Calculated properties

Task: estimate the r2SCAN + SOC result for valence-band holes in rhombohedral KTlO2 in R-3m, rhombohedral (remark: The undoped crystal's own electrons and holes change the coefficient by 10 μV/K or more up to 10¹⁸ per cm³ at 900 K, and the second set's often at heavier doping and lower temperature too. Those values hang on the gap, and on giving electrons and holes the same relaxation time. r2SCAN usually makes a gap too narrow. HSE06 gives these bands a gap of 2.04 eV).
Answer: thermoelectric power at 300 K and a carrier density of 1e+18 cm⁻³ 720 μV K⁻¹, thermoelectric power at 300 K and a carrier density of 1e+19 cm⁻³ 523 μV K⁻¹, thermoelectric power at 300 K and a carrier density of 1e+20 cm⁻³ 339 μV K⁻¹ and thermoelectric power at 300 K and a carrier density of 1e+21 cm⁻³ 187 μV K⁻¹

Q: What does r2SCAN + SOC give for electrons in ZnS in P63mc?
A: The thermoelectric power at 300 K and a carrier density of 1e+18 cm⁻³ is -299 μV K⁻¹, the thermoelectric power at 300 K and a carrier density of 1e+19 cm⁻³ is -122 μV K⁻¹ and the thermoelectric power at 300 K and a carrier density of 1e+20 cm⁻³ is -28 μV K⁻¹.

Q: What does r2SCAN + SOC give for electrons in Y7ScO12 in C2/c?
A: The thermoelectric power at 300 K and a carrier density of 1e+18 cm⁻³ is -435 μV K⁻¹, the thermoelectric power at 300 K and a carrier density of 1e+19 cm⁻³ is -242 μV K⁻¹, the thermoelectric power at 300 K and a carrier density of 1e+20 cm⁻³ is -86 μV K⁻¹ and the thermoelectric power at 300 K and a carrier density of 1e+21 cm⁻³ is -20 μV K⁻¹.

Task: estimate the r2SCAN + SOC result for valence-band holes in monoclinic YTaO4 in P2_1/c, monoclinic.
Answer: thermoelectric power at 300 K and a carrier density of 1e+18 cm⁻³ 722 μV K⁻¹, thermoelectric power at 300 K and a carrier density of 1e+19 cm⁻³ 524 μV K⁻¹, thermoelectric power at 300 K and a carrier density of 1e+20 cm⁻³ 330 μV K⁻¹ and thermoelectric power at 300 K and a carrier density of 1e+21 cm⁻³ 162 μV K⁻¹

Task: estimate the HSE06 + SOC result for electrons in the conduction band of rhombohedral BiSb3Te6 in R-3m, rhombohedral.
Answer: thermoelectric power at 300 K and a carrier density of 1e+18 cm⁻³ -232 μV K⁻¹, thermoelectric power at 300 K and a carrier density of 1e+19 cm⁻³ -166 μV K⁻¹ and thermoelectric power at 300 K and a carrier density of 1e+20 cm⁻³ -50 μV K⁻¹

Task: estimate the r2SCAN + SOC result for electrons in the conduction band of monoclinic PtSnS4 in C2/m, monoclinic.
Answer: thermoelectric power at 300 K and a carrier density of 1e+18 cm⁻³ -622 μV K⁻¹, thermoelectric power at 300 K and a carrier density of 1e+19 cm⁻³ -424 μV K⁻¹, thermoelectric power at 300 K and a carrier density of 1e+20 cm⁻³ -238 μV K⁻¹ and thermoelectric power at 300 K and a carrier density of 1e+21 cm⁻³ -101 μV K⁻¹

Q: What does r2SCAN + SOC give for valence-band holes in tetragonal Ag2CuSbSe4 in I-42m, tetragonal (remark: The undoped crystal's own electrons and holes change the coefficient by 10 μV/K or more up to 10²⁰ per cm³ at 300 K, up to 10²¹ at 600 K and up to 10²¹ at 900 K, and the second set's often at heavier doping and lower temperature too. Those values hang on the overlap, and on giving electrons and holes the same relaxation time. r2SCAN can close a real gap)?
A: The thermoelectric power at 300 K and a carrier density of 1e+18 cm⁻³ is 13 μV K⁻¹, the thermoelectric power at 300 K and a carrier density of 1e+19 cm⁻³ is 14 μV K⁻¹, the thermoelectric power at 300 K and a carrier density of 1e+20 cm⁻³ is 19 μV K⁻¹ and the thermoelectric power at 300 K and a carrier density of 1e+21 cm⁻³ is 46 μV K⁻¹.

Task: estimate the r2SCAN + SOC result for electrons in the conduction band of orthorhombic Ca3Zr2O7 in Cmcm, orthorhombic.
Answer: thermoelectric power at 300 K and a carrier density of 1e+18 cm⁻³ -499 μV K⁻¹, thermoelectric power at 300 K and a carrier density of 1e+19 cm⁻³ -303 μV K⁻¹, thermoelectric power at 300 K and a carrier density of 1e+20 cm⁻³ -123 μV K⁻¹ and thermoelectric power at 300 K and a carrier density of 1e+21 cm⁻³ -32 μV K⁻¹